rubidium calcium bromide (Pnma), calculated at 300 K by r2SCAN+rVV10 => lattice thermal conductivity 0.65 W m⁻¹ K⁻¹, phonon thermal conductivity of the isotopically pure crystal 0.66 W m⁻¹ K⁻¹, lattice contribution to the thermal conductivity with 100 nm grains 0.62 W m⁻¹ K⁻¹, thermal diffusivity of the lattice 0.55 mm²/s, isochoric volumetric heat capacity 1.18 MJ/(m³ K), heat-capacity-weighted anharmonic phonon linewidth as a percentage of frequency 6.9
MgGa2SiN4 (I-42m), at 300 K by r²SCAN => phonon thermal conductivity along the a axis 89 W m⁻¹ K⁻¹, b-direction phonon thermal conductivity kph 89 W m⁻¹ K⁻¹, κ_lat (c axis) 81 W m⁻¹ K⁻¹
brownmillerite Ca2MnFeO5, calculated at 600 K by r2SCAN+U => phonon thermal conductivity along the a axis 2.5 W m⁻¹ K⁻¹, b-direction phonon thermal conductivity kph 2.4 W m⁻¹ K⁻¹, κ_lat (c axis) 2.7 W m⁻¹ K⁻¹
TmBi2O4Cl (P4/mmm), calculated at 300 K by r²SCAN => lattice thermal conductivity 6.3 W m⁻¹ K⁻¹, phonon thermal conductivity of the isotopically pure crystal 6.3 W m⁻¹ K⁻¹, lattice contribution to the thermal conductivity with 100 nm grains 4.7 W m⁻¹ K⁻¹, thermal diffusivity of the lattice 2.9 mm²/s, isochoric volumetric heat capacity 2.15 MJ/(m³ K), heat-capacity-weighted anharmonic phonon linewidth as a percentage of frequency 2.8
GaAlAsP (R3m), calculated at 300 K by r²SCAN => lattice thermal conductivity 50 W m⁻¹ K⁻¹, phonon thermal conductivity of the isotopically pure crystal 51 W m⁻¹ K⁻¹, lattice contribution to the thermal conductivity with 100 nm grains 16 W m⁻¹ K⁻¹, thermal diffusivity of the lattice 30 mm²/s, isochoric volumetric heat capacity 1.68 MJ/(m³ K), heat-capacity-weighted anharmonic phonon linewidth as a percentage of frequency 0.47
monoclinic iron(III) niobate (P2/c), calculated at 300 K by r2SCAN+U => phonon thermal conductivity along the a axis 8.6 W m⁻¹ K⁻¹, b-direction phonon thermal conductivity kph 5.6 W m⁻¹ K⁻¹, κ_lat (c axis) 9.8 W m⁻¹ K⁻¹
vanadyl pyrophosphate (Pbcn), calculated at 300 K by r2SCAN+U => phonon thermal conductivity along the a axis 7.3 W m⁻¹ K⁻¹, b-direction phonon thermal conductivity kph 8.0 W m⁻¹ K⁻¹, κ_lat (c axis) 6.0 W m⁻¹ K⁻¹
K2BeO2 (P21/c), calculated at 300 K by r²SCAN => lattice thermal conductivity 1.0 W m⁻¹ K⁻¹, phonon thermal conductivity of the isotopically pure crystal 1.0 W m⁻¹ K⁻¹, lattice contribution to the thermal conductivity with 100 nm grains 0.96 W m⁻¹ K⁻¹, thermal diffusivity of the lattice 0.50 mm²/s, isochoric volumetric heat capacity 2.02 MJ/(m³ K), heat-capacity-weighted anharmonic phonon linewidth as a percentage of frequency 7.2
Be2Ge2As3P (C2), calculated at 300 K by r²SCAN => lattice thermal conductivity 41 W m⁻¹ K⁻¹, phonon thermal conductivity of the isotopically pure crystal 45 W m⁻¹ K⁻¹, lattice contribution to the thermal conductivity with 100 nm grains 12 W m⁻¹ K⁻¹, thermal diffusivity of the lattice 23 mm²/s, isochoric volumetric heat capacity 1.81 MJ/(m³ K), heat-capacity-weighted anharmonic phonon linewidth as a percentage of frequency 0.29
TlGaTe2 (I4/mcm), at 300 K by r2SCAN+rVV10 => phonon thermal conductivity along the a axis 0.35 W m⁻¹ K⁻¹, b-direction phonon thermal conductivity kph 0.35 W m⁻¹ K⁻¹, κ_lat (c axis) 1.4 W m⁻¹ K⁻¹ [observed: thermal conductivity 0.5 W/(m K) (TlSe type)]
InSbS3 (Pnma), at 300 K by r2SCAN+rVV10 => b-direction phonon thermal conductivity kph 2.5 W m⁻¹ K⁻¹
nickel chromate (Cmcm), calculated at 600 K by r2SCAN+U => phonon thermal conductivity along the a axis 7.1 W m⁻¹ K⁻¹, b-direction phonon thermal conductivity kph 5.2 W m⁻¹ K⁻¹, κ_lat (c axis) 5.4 W m⁻¹ K⁻¹
YbIn2Se4 (Cccm), calculated at 300 K by r2SCAN+rVV10 => lattice thermal conductivity 0.88 W m⁻¹ K⁻¹, phonon thermal conductivity of the isotopically pure crystal 0.88 W m⁻¹ K⁻¹, lattice contribution to the thermal conductivity with 100 nm grains 0.71 W m⁻¹ K⁻¹, thermal diffusivity of the lattice 0.59 mm²/s, isochoric volumetric heat capacity 1.50 MJ/(m³ K), heat-capacity-weighted anharmonic phonon linewidth as a percentage of frequency 4.0
Sr5Sn2P6 (Pbam), calculated at 300 K by r2SCAN+rVV10 => lattice thermal conductivity 3.1 W m⁻¹ K⁻¹, phonon thermal conductivity of the isotopically pure crystal 3.1 W m⁻¹ K⁻¹, lattice contribution to the thermal conductivity with 100 nm grains 2.1 W m⁻¹ K⁻¹, thermal diffusivity of the lattice 2.1 mm²/s, isochoric volumetric heat capacity 1.45 MJ/(m³ K), heat-capacity-weighted anharmonic phonon linewidth as a percentage of frequency 1.5
Cu2MgCr4S8 (R-3m), calculated at 300 K by r²SCAN => lattice thermal conductivity 2.8 W m⁻¹ K⁻¹, phonon thermal conductivity of the isotopically pure crystal 2.8 W m⁻¹ K⁻¹, lattice contribution to the thermal conductivity with 100 nm grains 2.0 W m⁻¹ K⁻¹, thermal diffusivity of the lattice 1.3 mm²/s, isochoric volumetric heat capacity 2.19 MJ/(m³ K), heat-capacity-weighted anharmonic phonon linewidth as a percentage of frequency 3.4
Ba7Sn(BO3)6 (R-3), calculated at 300 K by r²SCAN => phonon thermal conductivity along the a axis 1.2 W m⁻¹ K⁻¹, b-direction phonon thermal conductivity kph 1.2 W m⁻¹ K⁻¹, κ_lat (c axis) 1.3 W m⁻¹ K⁻¹
NiIrSbO6 (P42nm), calculated at 300 K by r2SCAN+U => lattice thermal conductivity 30 W m⁻¹ K⁻¹, phonon thermal conductivity of the isotopically pure crystal 31 W m⁻¹ K⁻¹, lattice contribution to the thermal conductivity with 100 nm grains 14 W m⁻¹ K⁻¹, thermal diffusivity of the lattice 11 mm²/s, isochoric volumetric heat capacity 2.77 MJ/(m³ K), heat-capacity-weighted anharmonic phonon linewidth as a percentage of frequency 0.72
cobalt aluminate spinel, calculated at 300 K by r2SCAN+U => lattice thermal conductivity 31 W m⁻¹ K⁻¹, phonon thermal conductivity of the isotopically pure crystal 31 W m⁻¹ K⁻¹, lattice contribution to the thermal conductivity with 100 nm grains 16 W m⁻¹ K⁻¹, thermal diffusivity of the lattice 10 mm²/s, isochoric volumetric heat capacity 2.96 MJ/(m³ K), heat-capacity-weighted anharmonic phonon linewidth as a percentage of frequency 0.77
niobium pentoxide (P212121), calculated at 600 K by r²SCAN => lattice thermal conductivity 1.7 W m⁻¹ K⁻¹, phonon thermal conductivity of the isotopically pure crystal 1.7 W m⁻¹ K⁻¹, lattice contribution to the thermal conductivity with 100 nm grains 1.6 W m⁻¹ K⁻¹, thermal diffusivity of the lattice 0.67 mm²/s, isochoric volumetric heat capacity 2.59 MJ/(m³ K), heat-capacity-weighted anharmonic phonon linewidth as a percentage of frequency 6.1
gadolinium chromium borate (R32), calculated at 300 K by r2SCAN+U => phonon thermal conductivity along the a axis 7.3 W m⁻¹ K⁻¹, b-direction phonon thermal conductivity kph 7.3 W m⁻¹ K⁻¹, κ_lat (c axis) 8.7 W m⁻¹ K⁻¹
MgInAlO4 (P4122), calculated at 600 K by r²SCAN => phonon thermal conductivity along the a axis 8.4 W m⁻¹ K⁻¹, b-direction phonon thermal conductivity kph 8.4 W m⁻¹ K⁻¹, κ_lat (c axis) 9.1 W m⁻¹ K⁻¹
NaEuGeO4 (Pnma), at 300 K by r²SCAN => lattice thermal conductivity 3.6 W m⁻¹ K⁻¹, phonon thermal conductivity of the isotopically pure crystal 3.6 W m⁻¹ K⁻¹, lattice contribution to the thermal conductivity with 100 nm grains 2.5 W m⁻¹ K⁻¹, thermal diffusivity of the lattice 1.6 mm²/s, isochoric volumetric heat capacity 2.29 MJ/(m³ K), heat-capacity-weighted anharmonic phonon linewidth as a percentage of frequency 2.5
Sr2PtN2 (I4/mmm), calculated at 300 K by r²SCAN => lattice thermal conductivity 7.7 W m⁻¹ K⁻¹, phonon thermal conductivity of the isotopically pure crystal 7.8 W m⁻¹ K⁻¹, lattice contribution to the thermal conductivity with 100 nm grains 5.3 W m⁻¹ K⁻¹, thermal diffusivity of the lattice 4.1 mm²/s, isochoric volumetric heat capacity 1.89 MJ/(m³ K), heat-capacity-weighted anharmonic phonon linewidth as a percentage of frequency 1.3
ThP2S6 (P42/m), calculated at 300 K by r2SCAN+rVV10 => phonon thermal conductivity along the a axis 1.7 W m⁻¹ K⁻¹, b-direction phonon thermal conductivity kph 1.7 W m⁻¹ K⁻¹, κ_lat (c axis) 2.4 W m⁻¹ K⁻¹
RbPbIO6 (P6322), calculated at 300 K by r²SCAN => lattice thermal conductivity 2.6 W m⁻¹ K⁻¹, phonon thermal conductivity of the isotopically pure crystal 2.6 W m⁻¹ K⁻¹, lattice contribution to the thermal conductivity with 100 nm grains 1.9 W m⁻¹ K⁻¹, thermal diffusivity of the lattice 1.5 mm²/s, isochoric volumetric heat capacity 1.78 MJ/(m³ K), heat-capacity-weighted anharmonic phonon linewidth as a percentage of frequency 2.0
MgZn2As2 (P-3m1), at 300 K by r²SCAN => phonon thermal conductivity along the a axis 2.7 W m⁻¹ K⁻¹, b-direction phonon thermal conductivity kph 2.7 W m⁻¹ K⁻¹, κ_lat (c axis) 1.8 W m⁻¹ K⁻¹
Ca4GeSe5 (I4), calculated at 300 K by r2SCAN+rVV10 => phonon thermal conductivity along the a axis 2.4 W m⁻¹ K⁻¹, b-direction phonon thermal conductivity kph 2.4 W m⁻¹ K⁻¹, κ_lat (c axis) 2.5 W m⁻¹ K⁻¹
Sr2Ag2SbP (P-6m2), calculated at 300 K by r2SCAN+rVV10 => phonon thermal conductivity along the a axis 1.8 W m⁻¹ K⁻¹, b-direction phonon thermal conductivity kph 1.8 W m⁻¹ K⁻¹, κ_lat (c axis) 1.2 W m⁻¹ K⁻¹
Ca2MgSbAs (Cmc21), calculated at 300 K by r2SCAN+rVV10 => lattice thermal conductivity 3.0 W m⁻¹ K⁻¹, phonon thermal conductivity of the isotopically pure crystal 3.1 W m⁻¹ K⁻¹, lattice contribution to the thermal conductivity with 100 nm grains 2.1 W m⁻¹ K⁻¹, thermal diffusivity of the lattice 2.1 mm²/s, isochoric volumetric heat capacity 1.42 MJ/(m³ K), heat-capacity-weighted anharmonic phonon linewidth as a percentage of frequency 1.3
ZnBeSe2 (Pna21), calculated at 300 K by r²SCAN => lattice thermal conductivity 15 W m⁻¹ K⁻¹, phonon thermal conductivity of the isotopically pure crystal 16 W m⁻¹ K⁻¹, lattice contribution to the thermal conductivity with 100 nm grains 6.1 W m⁻¹ K⁻¹, thermal diffusivity of the lattice 8.4 mm²/s, isochoric volumetric heat capacity 1.84 MJ/(m³ K), heat-capacity-weighted anharmonic phonon linewidth as a percentage of frequency 0.60
YWN3 (Ama2), calculated at 600 K by r²SCAN => lattice thermal conductivity 3.1 W m⁻¹ K⁻¹, phonon thermal conductivity of the isotopically pure crystal 3.1 W m⁻¹ K⁻¹, lattice contribution to the thermal conductivity with 100 nm grains 2.4 W m⁻¹ K⁻¹, thermal diffusivity of the lattice 1.2 mm²/s, isochoric volumetric heat capacity 2.54 MJ/(m³ K), heat-capacity-weighted anharmonic phonon linewidth as a percentage of frequency 4.7
CdGa4P4S (R3m), at 300 K by r²SCAN => lattice thermal conductivity 23 W m⁻¹ K⁻¹, phonon thermal conductivity of the isotopically pure crystal 24 W m⁻¹ K⁻¹, lattice contribution to the thermal conductivity with 100 nm grains 9.7 W m⁻¹ K⁻¹, thermal diffusivity of the lattice 13 mm²/s, isochoric volumetric heat capacity 1.73 MJ/(m³ K), heat-capacity-weighted anharmonic phonon linewidth as a percentage of frequency 0.65